{"compound": "orthorhombic francium cobalt iron fluoride FrCoFeF6", "space_group": "Imma", "method": "r2SCAN+U", "mean Bader basin volume (Fr) [Å³]": 41.5, "mean Bader basin volume (Co) [Å³]": 9.0, "mean Bader basin volume (Fe) [Å³]": 7.2, "mean Bader basin volume (F) [Å³]": 14.5}
{"compound": "monoclinic sodium titanium vanadium telluride Na3Ti2VTe6", "space_group": "C2/m", "method": "HSE", "calculated least direct gap [eV]": 0.64}
{"compound": "tetragonal indium oxide InO", "space_group": "I4/mmm", "system": "at 4 GPa", "method": "HSE", "calculated band gap [eV]": 1.94}
{"compound": "Re (0001) on MgCO3 (10−14)", "method": "r2SCAN+rVV10", "spacing [Å]": 2.32}
{"compound": "Mg3Nb6O11 (0001) (P-3m1)/MoTe2 (0001) (P6_3/mmc)", "method": "r2SCAN+rVV10", "work of separation [J/m²]": 0.655, "shortest distance across [Å]": 2.89, "interface dipole [eV]": -0.779}
{"compound": "MgPt2Sn2", "space_group": "C2/m", "method": "r²SCAN", "permittivity at 633 nm (ε1)": -1.5, "permittivity at 633 nm (ε2)": 18}
{"compound": "monoclinic copper aluminum oxide CuAl2O4", "space_group": "Cm", "method": "r2SCAN+U", "energy above hull [meV/atom]": 66, "density [g/cm³]": 4.58, "measured": "CuAl2O4 (spinel, Fd-3m): density = 4.6 g/cm³ (X-ray density)"}
{"compound": "monoclinic Sb2S3", "space_group": "C2/m", "system": "(001) surface, outermost layer S, subsurface S and Sb, from the bulk band edges", "method": "HSE", "surface ionization energy [eV]": 6.38}
{"compound": "monoclinic Ag2CdSnSe3S", "space_group": "Cm", "method": "r2SCAN+rVV10", "elastic constant (C44) [GPa]": 14.5, "elastic constant (C55) [GPa]": 17.1, "elastic constant (C66) [GPa]": 5.9, "elastic constant (C15) [GPa]": 0.5, "elastic constant (C25) [GPa]": 1.5, "elastic constant (C35) [GPa]": 1.2}
{"compound": "monoclinic aluminum selenide Al2Se3", "space_group": "Cc", "method": "r²SCAN", "elastic constant (C11) [GPa]": 53.2, "elastic constant (C12) [GPa]": 17.4, "elastic constant (C13) [GPa]": 15.2, "elastic constant (C22) [GPa]": 56.9, "elastic constant (C23) [GPa]": 18.6, "elastic constant (C33) [GPa]": 93.1}
{"compound": "Ag2CdSiTe3S", "space_group": "Cm", "method": "r²SCAN", "net moment [μB per atom]": 0.00}
{"compound": "Nb8Si", "space_group": "Cmcm", "method": "r²SCAN", "net moment [μB per atom]": 0.00}
{"compound": "monoclinic ordered In0.75Al0.25N", "space_group": "Cm", "method": "optB88-vdW", "calculated band gap [eV]": 0.36}
{"compound": "AuAlTe2", "space_group": "P42/m", "system": "Au vacancy, in the growth that favours it most", "method": "r2SCAN+rVV10 with HSE06 band edges", "formation energy with Fermi level at valence band top (charge +1) [eV]": -0.03, "formation energy with Fermi level at valence band top (charge 0) [eV]": 0.66, "formation energy with Fermi level at valence band top (charge -1) [eV]": 1.59}
{"compound": "TlAg2GaF6", "space_group": "R-3", "method": "r²SCAN", "volume [Å³ per atom]": 15.5}
{"compound": "tetragonal La-Ag-Ga-Al compound La2Ag3GaAl4", "space_group": "P-4m2", "method": "r²SCAN", "energy of formation [eV per atom]": -0.45}
{"compound": "C15H18N4O3", "space_group": "P21", "method": "r2SCAN+rVV10", "energy above hull [meV/atom]": 256, "cohesive energy [eV/atom]": 4.77, "density [g/cm³]": 1.44}
{"compound": "orthorhombic gadolinium ruthenium silicide Gd3Ru4Si12", "space_group": "Cmce", "method": "r²SCAN", "elastic constant (C44) [GPa]": 96.5, "elastic constant (C55) [GPa]": 97.9, "elastic constant (C66) [GPa]": 95.7}
{"compound": "rhombohedral barium tungsten oxide Ba3WO6", "space_group": "R-3", "method": "r²SCAN", "shear modulus [GPa]": 22.4, "Young's modulus [GPa]": 61.9, "Poisson ratio": 0.38, "density [g/cm³]": 6.22, "hydrostatic bulk modulus [GPa]": 87.7, "universal anisotropy index": 0.77}
{"compound": "amorphous Hf2Si2O5N2", "system": "interstitial Li, mean over sites, Fermi level at the valence band's top, against bcc Li", "method": "r²SCAN", "remark": "the same calculation in HSE06 failed its lab check in oxides; a learned potential made the glass", "formation energy (charge +1) [eV]": -3.47, "formation energy (charge 0) [eV]": -0.58}
{"compound": "monoclinic Nb-Pd-Pt compound NbPd2Pt4", "space_group": "C2/m", "method": "r²SCAN", "field gradient Vzz (Nb) [×10²¹ V/m²]": 2.98, "field gradient's asymmetry (Nb)": 0.68, "quadrupole coupling size (Nb) [MHz]": 23.0, "highest NQR line (Nb) [MHz]": 3.69, "field gradient Vzz (Pd) [×10²¹ V/m²]": -3.93, "field gradient's asymmetry (Pd)": 0.93}
{"compound": "V2Te2O7F2", "space_group": "P-1", "method": "r2SCAN+U+rVV10", "mean phonon frequency (V) [cm-1]": 347, "mean phonon frequency (Te) [cm-1]": 183, "mean phonon frequency (O) [cm-1]": 440, "mean phonon frequency (F) [cm-1]": 308}
{"compound": "tetragonal Ir-Pt compound IrPt4", "space_group": "I4/m", "system": "-1% uniaxial strain along [110]", "method": "GGA-PBEsol", "lowest optical phonon at the zone centre (negative if imaginary) [cm⁻¹]": 105.5}
{"compound": "tetragonal Ta-Co-Al compound TaCo4Al3", "space_group": "I4/mmm", "method": "TM", "energy of formation [eV per atom]": -0.54}